[r2SCAN] monoclinic hafnium oxide (#14), Cu–N complex (Cu_i–N_O) (remark: the host may rearrange around N_O–Cu_i(+6); N_O–Cu_i(+6) may not be converged): binding energy (positive if they attract) (N_O(+4) + Cu_i(+2) → N_O–Cu_i(+6)) = -1.39 eV
[PBEsol] BaCu3O4 (#65): lowest optical phonon at the zone centre (negative if imaginary) = 104.1 cm⁻¹
[HSE06] Ga2VBr2Cl6 (#147): sizes of the largest moments within atomic spheres (V) = 2.50 μB
[r2SCAN] V5W11 (#123): mean interband ε2 from 800 to 2500 nm = 33
[PBEsol] Ca6As3O2 (Fmmm): density of states within about 0.4 eV of the Fermi level = 0.503 states/eV per atom
[r²SCAN with HSE06 band edges] Sc2SeS2 (Immm), interstitial H, in the growth that favours it most: formation energy with Fermi level at valence band top (charge +1) = -0.03 eV, formation energy with Fermi level at valence band top (charge -1) = 3.58 eV
[r2SCAN] Pr3AsS5Cl2 (#9): mean on site force constant (Pr) = 121 N/m, mean on site force constant (As) = 191 N/m, mean on site force constant (S) = 114 N/m, mean on site force constant (Cl) = 51 N/m
[HSE06] ZnVF5 (#14): calculated band gap = 3.61 eV
[r²SCAN+rVV10 shifted to the HSE06 gap] TlTaOI4 (C2): calculated onset above band gap = 0.35 eV, onset of direct absorption at 10 per μm = 2.15 eV, direct absorption at 589 nm = 6.2 per μm, efficiency of an ideal solar cell 0.5 μm thick by direct absorption = 21.7 %
[HLE17] Bi2GaS4I (#12): calculated smallest direct gap = 1.776 eV
[HSE06] YLuZrP3 (#63): formation energy = -1.70 eV/atom
[r²SCAN+rVV10] Fm-3m Ag(111) on P63/mcm Hf5Ge3(0001): work of separation = 2.71 J/m², shortest distance across = 2.73 Å, contact potential = 1.13 eV
[r2SCAN] La3SbO4Cl4 (Pmm2), at 300 K: lattice thermal conductivity within one 100 nm grain (a) = 2.9 W/(m K), lattice thermal conductivity within one 100 nm grain (b) = 1.8 W/(m K), lattice thermal conductivity within one 100 nm grain (c) = 0.65 W/(m K)
[HSE06] AgGaCr2O8·2H2O (#2): calculated band gap = 2.69 eV
[r2SCAN] Mg5TiRh6 (Cmmm): mean Bader basin volume (Mg) = 5.1 Å³, mean Bader basin volume (Ti) = 9.3 Å³, mean Bader basin volume (Rh) = 23.5 Å³
[r2SCAN] Fe6CoPt (#123): nearest neighbours (Fe–Co) = 2.47 Å, nearest neighbours (Fe–Fe) = 2.47 Å, nearest neighbours (Fe–Pt) = 2.55 Å
[r2SCAN] Zr5ZnAl4 (P4/mmm): absorption of a small sphere in water (400 to 700 nm) = 15 μm²/μm³, absorption of a small sphere in water (700 to 1350 nm) = 6.7 μm²/μm³
[HSE06] CaLaPd2As2 (#164), (0001) biaxial strain, ε = -2.25%: density of states within about 0.2 eV of the Fermi level = 0.179 states/eV per atom
[RPA+ on r²SCAN's orbitals] wurtzite zinc oxide, interstitial Pt diffusion, neutral charge state (remark: this method missed its lab check): migration barrier (within the (0 0 1) plane) = 1.29 eV
[r²SCAN+rVV10] Tl2HfI4Br2 (#12): nearest neighbours (Hf–Br) = 2.58 Å, nearest neighbours (Hf–I) = 2.85 Å, nearest neighbours (Tl–Br) = 3.39 Å
[PET-OMat-S (machine-learned potential)] SrPdCoAl5 (#44): bulk modulus = 70 GPa
[r²SCAN+U] ZnFeGaO4 (#74), T = 300 K: lattice thermal conductivity (a) = 20 W/(m K), lattice thermal conductivity (b) = 20 W/(m K), lattice thermal conductivity (c) = 21 W/(m K)
[r²SCAN+rVV10] Cs2HgGeTe4 (#70): formation energy = -0.66 eV/atom
[r²SCAN with spin–orbit coupling] BaCu4S3 (#63) (remark: The undoped crystal's own electrons and holes change the coefficient by 10 μV/K or more up to 10¹⁸ per cm³ at 300 K, up to 10¹⁹ at 600 K and up to 10²⁰ at 900 K, and the second set's often at heavier doping and lower temperature too. Those values, of which some even have their sign reversed, hang on the gap, and on giving electrons and holes the same relaxation time. r2SCAN usually makes a gap too narrow. HSE06 gives these bands a gap of 0.88 eV): undoped conductivity over relaxation time (c, 600 K) = 0.61 ×10¹⁸ per Ω m s, undoped conductivity over relaxation time (c, 900 K) = 2.0 ×10¹⁸ per Ω m s